| crystal | symmetry | method | nearest-neighbour bond length d(Sr–Rh) [angstrom] | nearest-neighbour bond length d(Sr–Au) [angstrom] |
|---|---|---|---|---|
| Sr5RhAu2 | C2/c | r2SCAN | 2.92 | 3.18 |